r2SCAN run on VAgO₃ (R3̄) finished: bulk elastic modulus = 121 GPa